First-principles data

AlPSe<sub>2</sub>S<sub>2</sub> (space group #16) was studied in r2SCAN+rVV10 and r2SCAN, where its average energy of the polar longitudinal-optic modes equals 50 meV. Within r2SCAN+rVV10 and r2SCAN, Sr3As4 (space group Fdd2) is found to have an average energy of the polar longitudinal-optic modes of 20 meV. Ga<sub>2</sub>AlAsSe<sub>3</sub> (space group #8) was studied in r2SCAN+rVV10 and r2SCAN, where its average energy of the polar longitudinal-optic modes equals 29 meV. Within r2SCAN, Cu3Ga3SiSe8 (space group P-4) is found to have an average energy of the polar longitudinal-optic modes of 31 meV. Within r2SCAN, hexagonal La<sub>2</sub>O<sub>2</sub>S is found to have an average energy of the polar longitudinal-optic modes of 55 meV. CaP (space group P-62m) was studied in r2SCAN, where its average energy of the polar longitudinal-optic modes equals 38 meV. Within r2SCAN+rVV10 and r2SCAN, Cd<sub>5</sub>TeSe<sub>4</sub> (space group #156) is found to have an average energy of the polar longitudinal-optic modes of 24 meV. Within r2SCAN+rVV10 and r2SCAN, Mo<sub>2</sub>Te<sub>3</sub>Se (space group #156) is found to have an average energy of the polar longitudinal-optic modes of 30 meV.